Simulation summary

Q: What does rev-vdW-DF2 give for SrCu2O3 (Cmmm)?
A: The lowest energy among non-FM spin configurations, referenced to FM is -9 meV per magnetic atom.

Task: estimate the LDA+SOC result for ordered Ga0.5Al0.5P (P-4m2, no. 115) (-2% biaxial strain in the (001) plane).
Answer: directionally averaged hole effective mass (harmonic mean) 0.316 mₑ

Task: estimate the PET-MAD-S 1.6 (machine-learned potential) result for AlB2-type TiB2 (P6/mmm) (+1.2% uniaxial strain along [1-100]).
Answer: minimum optical phonon frequency ω_min at the Γ point (imaginary modes negative) 478.4 cm^-1

Q: What does PBE+D3(BJ) give for an atomically thin sheet of Bi4Sb2Te9 (C2/m, no. 12) (2 layers)?
A: The cleavage energy E_cl is 0.5 J/m2.

Task: estimate the HSE06 result for calcium titanium oxide (CaTiO3) (R-3, no. 148).
Answer: computed smallest valence-to-conduction band separation at the same k-point 5.48 eV and density ρ 3.74 g/cm³
As measured, CaTiO3 (Pnma) has a density of 3.98 g/cm³ (298 K). As measured, CaTiO3 (orthorhombic perovskite, Pnma) has a smallest direct gap of 3.5 eV (Gamma-Gamma, approximate).

Task: estimate the r2SCAN result for the iron ruthenium nitride Fe3RuN (Pm-3m, no. 221).
Answer: current polarization (j_↑ − j_↓)/(j_↑ + j_↓) 42 %, smallest principal plasma frequency 3.41 eV, maximum directional plasma frequency ω_p,max 3.41 eV, ρλ 14.9 10⁻¹⁶ Ω m², best-axis resistivity scaling figure of merit ρ_0 × λ 14.9 10⁻¹⁶ Ω m² and product of bulk resistivity and mean free path along the least favourable axis 14.9 10⁻¹⁶ Ω m²

Q: What does r2SCAN give for lithium oxide chloride (Li3OCl) (R-3m, no. 166)?
A: The ΔE_f is -1.9 eV/atom.

Task: estimate the vdW-DF2 result for intermetallic RuAgRh2 (P3m1, no. 156).
Answer: ΔE_f 0.2 eV/atom

Task: estimate the r2SCAN result for the (101) surface of ZnGa2S4 (I-42m) (18.6 Å film).
Answer: mean distance to the closest neighbouring atom 2.260 angstrom and separation of the film's two opposite outermost atomic planes 17.82 angstrom

Q: What does r²SCAN+U give for the cesium iron fluoride CsFeF3 (C2/c, no. 15) (remark: the magnetic order is undecided)?
A: The maximum magnetic moment on an individual atom is 3.44 μ_B, the magnetization is 0.51 T and the lowest energy among non-FM spin configurations, referenced to FM is 0.0 meV per magnetic atom.
When CsFeF3 (6H hexagonal perovskite, P63/mmc) is measured, the saturation moment per atom is 0.262 μB (4.2 K).

Q: What does PBE give for TiHfCO (P4/mmm, no. 123)?
A: The mean atomic volume is 11 Å^3/atom.

Task: estimate the r2SCAN result for hexagonal Laves phase VBe2 (no spin).
Answer: bulk modulus B_0 166 GPa

Task: estimate the PBE0 result for Ba2SrWO6 (C2/m).
Answer: computed smallest valence-to-conduction band separation at the same k-point 5.26 eV, density ρ 6.76 g/cm³ and energy relative to the most stable decomposition products -40 meV per atom

Q: What does r2SCAN give for RbCu2VO5 (P4mm)?
A: The max. AM spin splitting is 0.41 eV, the average altermagnetic (AM) splitting of opposite-spin bands is 0.113 eV and the energy of the lowest non-altermagnetic order relative to the lowest altermagnetic order is -0.1 meV per magnetic atom.

Task: estimate the PBEsol result for Al3P2As (Imm2, no. 44) (remark: without LO-TO splitting).
Answer: top zone-centre optical mode 431 cm^-1

Task: estimate the an optimally tuned hybrid (PBE-based) result for Rb4BaAs2Se (I4/mcm, no. 140).
Answer: tuned SR EXX fraction 27.5 % and position variance ⟨r²⟩ − ⟨r⟩² of the tuning Wannier function 3.68 Å²